amorphous W63Mo37; r²SCAN (remark: a learned potential made the glass; some cells are partly ordered); vibrational entropy at 300 K 4.39 k_B per atom; zero-point energy 27.5 meV/atom
NbAu4 (I4/m, #87), under uniaxial strain of -2.4% in the [001] direction; PBEsol+DMFT; electronic heat capacity coefficient γ 17.095 mJ/(mol K²)
Ba2YB18 (P4/mmm, #123); r²SCAN; energy above hull 0.0 meV/atom; cohesive energy 6.19 eV/atom; states at Fermi level 0.05 per eV per atom; unenhanced Sommerfeld coefficient 2.7 mJ/(mol K²); density 4.16 g/cm³
Ca(BF4)3 (P63/m, #176); r²SCAN; vibrational entropy (50 K) 54 J/(mol K); vibrational entropy (100 K) 138 J/(mol K); vibrational entropy (200 K) 272 J/(mol K); vibrational entropy (298 K) 376 J/(mol K); vibrational entropy (600 K) 603 J/(mol K); vibrational entropy (1000 K) 792 J/(mol K)
RbAmTe4 (P4/nbm, #125); r2SCAN+rVV10; energy above hull 4 meV/atom; cohesive energy 3.24 eV/atom; states at Fermi level 0.47 per eV per atom; unenhanced Sommerfeld coefficient 6.66 mJ/(mol K²); density 6.47 g/cm³; formation energy with spin-orbit coupling -0.992 eV/atom
K3PbPu3S8 (R-3m, #166); r2SCAN+rVV10; energy above hull 44 meV/atom; cohesive energy 4.43 eV/atom; states at Fermi level 0.78 per eV per atom; unenhanced Sommerfeld coefficient 27.8 mJ/(mol K²); density 5.22 g/cm³; formation energy with spin-orbit coupling -1.646 eV/atom
Ag6In (R-3, #148); r²SCAN; energy above hull 50 meV/atom; cohesive energy 2.79 eV/atom; states at Fermi level 0.29 per eV per atom; unenhanced Sommerfeld coefficient 4.76 mJ/(mol K²); density 10 g/cm³
Pd14AuSn (Amm2, #38); r²SCAN; energy above hull 40 meV/atom; cohesive energy 4.12 eV/atom; states at Fermi level 1.19 per eV per atom; unenhanced Sommerfeld coefficient 44.8 mJ/(mol K²); density 12.17 g/cm³; formation energy with spin-orbit coupling -0.112 eV/atom
Nb4WSe10 (R3m, #160); r2SCAN+rVV10; energy above hull 13 meV/atom; cohesive energy 5.08 eV/atom; states at Fermi level 0.32 per eV per atom; unenhanced Sommerfeld coefficient 11.2 mJ/(mol K²); density 6.75 g/cm³; formation energy with spin-orbit coupling -0.912 eV/atom
BaSr2CoO5 (I4/mcm, #140); r2SCAN+U; vibrational entropy (50 K) 20.7 J/(mol K); vibrational entropy (100 K) 73.8 J/(mol K); vibrational entropy (200 K) 170.1 J/(mol K); vibrational entropy (298 K) 242.1 J/(mol K); vibrational entropy (600 K) 384.3 J/(mol K); vibrational entropy (1000 K) 495.9 J/(mol K)
Sr4Ru4O11 (P1, #1); r²SCAN; energy above hull 98 meV/atom; cohesive energy 5.31 eV/atom; states at Fermi level 0.18 per eV per atom; unenhanced Sommerfeld coefficient 8.0 mJ/(mol K²); density 6.37 g/cm³
Cu2CdSiSe4 (Pmn21, #31); r2SCAN+rVV10, quasi-harmonic to first order, at constant pressure, with the electrons' part, if any; heat capacity at constant pressure at 300 K by r2SCAN 188.0 J/(mol K)
Ti4Co5Al (P4/mmm); r²SCAN; energy above hull 43 meV/atom; cohesive energy 5.04 eV/atom; states at Fermi level 0.48 per eV per atom; unenhanced Sommerfeld coefficient 11.2 mJ/(mol K²); density 6.57 g/cm³
Cu4Au3Ge (P4/mmm); r²SCAN; energy above hull 57 meV/atom; cohesive energy 3.70 eV/atom; states at Fermi level 0.29 per eV per atom; unenhanced Sommerfeld coefficient 5.36 mJ/(mol K²); density 13.23 g/cm³; formation energy with spin-orbit coupling 0.004 eV/atom
Ti2Rh (I4/mmm, #139); r²SCAN; vibrational entropy (50 K) 3.6 J/(mol K); vibrational entropy (100 K) 19.8 J/(mol K); vibrational entropy (200 K) 54.6 J/(mol K); vibrational entropy (298 K) 80.4 J/(mol K); vibrational entropy (600 K) 130.2 J/(mol K); vibrational entropy (1000 K) 168.0 J/(mol K)
V3CN2 (Ima2), on the lattice of Ta3CN2; PBEsol+DMFT; electronic heat capacity coefficient γ 5.058 mJ/(mol K²)
BiZrO4 (Cmmm); r²SCAN; energy above hull 118 meV/atom; cohesive energy 5.53 eV/atom; states at Fermi level 0.24 per eV per atom; unenhanced Sommerfeld coefficient 3.36 mJ/(mol K²); density 7.16 g/cm³; formation energy with spin-orbit coupling -2.218 eV/atom
CuNb2O6 (P-1); r²SCAN; isochoric heat capacity (50 K) 23.4 J/(mol K); isochoric heat capacity (100 K) 68.4 J/(mol K); isochoric heat capacity (200 K) 133.2 J/(mol K); isochoric heat capacity (298 K) 168.3 J/(mol K); isochoric heat capacity (600 K) 206.1 J/(mol K); isochoric heat capacity (1000 K) 216.9 J/(mol K)
FeIr5 (P2/m, #10); r²SCAN; energy above hull 17 meV/atom; cohesive energy 6.78 eV/atom; states at Fermi level 0.77 per eV per atom; unenhanced Sommerfeld coefficient 10.86 mJ/(mol K²); density 20.19 g/cm³; formation energy with spin-orbit coupling -0.075 eV/atom
Ba2MgZnAs4 (I-4m2, #119); r2SCAN+rVV10; energy above hull 63 meV/atom; cohesive energy 3.46 eV/atom; states at Fermi level 0.16 per eV per atom; unenhanced Sommerfeld coefficient 2.96 mJ/(mol K²); density 5.41 g/cm³
Y3HfAl8 (P3m1, #156); r²SCAN; energy above hull 38 meV/atom; cohesive energy 4.48 eV/atom; states at Fermi level 0.43 per eV per atom; unenhanced Sommerfeld coefficient 12.4 mJ/(mol K²); density 4.72 g/cm³; formation energy with spin-orbit coupling -0.525 eV/atom
PdAuF6 (P-1); r2SCAN+rVV10; vibrational entropy (50 K) 24.8 J/(mol K); vibrational entropy (100 K) 68.8 J/(mol K); vibrational entropy (200 K) 148.0 J/(mol K); vibrational entropy (298 K) 210.4 J/(mol K); vibrational entropy (600 K) 336.0 J/(mol K); vibrational entropy (1000 K) 435.2 J/(mol K)
Sc2Rh2Ga (Immm); r²SCAN; energy above hull 71 meV/atom; cohesive energy 5.28 eV/atom; states at Fermi level 0.52 per eV per atom; unenhanced Sommerfeld coefficient 6.10 mJ/(mol K²); density 6.96 g/cm³
Ca7IrN6 (Ibam); r²SCAN; vibrational entropy (50 K) 17 J/(mol K); vibrational entropy (100 K) 74 J/(mol K); vibrational entropy (200 K) 207 J/(mol K); vibrational entropy (298 K) 315 J/(mol K); vibrational entropy (600 K) 536 J/(mol K); vibrational entropy (1000 K) 708 J/(mol K)
KMg3In2 (Immm, #71); r²SCAN; energy above hull 26 meV/atom; cohesive energy 1.94 eV/atom; states at Fermi level 0.56 per eV per atom; unenhanced Sommerfeld coefficient 7.92 mJ/(mol K²); density 3.40 g/cm³
Co3Ga2Ge (Cmmm, #65); PBEsol+DMFT; electronic heat capacity coefficient γ 32.982 mJ/(mol K²)
MnFe2Ni (P4/mmm, #123); PBEsol+DMFT; electronic heat capacity coefficient γ 40.04 mJ/(mol K²)
La2AuAl7 (P-4m2, #115); r²SCAN; energy above hull 38 meV/atom; cohesive energy 4.16 eV/atom; states at Fermi level 0.24 per eV per atom; unenhanced Sommerfeld coefficient 5.7 mJ/(mol K²); density 5.26 g/cm³; formation energy with spin-orbit coupling -0.527 eV/atom
TiRhAl2 (P-6m2, #187); PBEsol; lowest optical phonon at the zone centre (negative if imaginary) 132.2 cm⁻¹; mean linear thermal expansion coefficient at 300 K 9.607 10⁻⁶/K; thermal expansion coefficient across the c axis at 300 K 11.46 10⁻⁶/K; thermal expansion coefficient along the c axis at 300 K 5.901 10⁻⁶/K; mean Grüneisen parameter at 300 K 1.544; heat capacity at constant pressure at 300 K 93.28 J/(mol K)
Ir2FeSi (Cmcm, #63); r²SCAN; energy above hull 95 meV/atom; cohesive energy 6.29 eV/atom; states at Fermi level 0.43 per eV per atom; unenhanced Sommerfeld coefficient 4.08 mJ/(mol K²); density 14.4 g/cm³; formation energy with spin-orbit coupling -0.375 eV/atom
HfPt5Al (P4/mmm, #123); r²SCAN; energy above hull 16 meV/atom; cohesive energy 6.51 eV/atom; states at Fermi level 0.29 per eV per atom; unenhanced Sommerfeld coefficient 4.76 mJ/(mol K²); density 17.37 g/cm³; formation energy with spin-orbit coupling -0.990 eV/atom
V3S2 (I4/mmm, #139); r2SCAN+rVV10; energy above hull 211 meV/atom; cohesive energy 5.05 eV/atom; states at Fermi level 0.61 per eV per atom; unenhanced Sommerfeld coefficient 7.15 mJ/(mol K²); density 4.83 g/cm³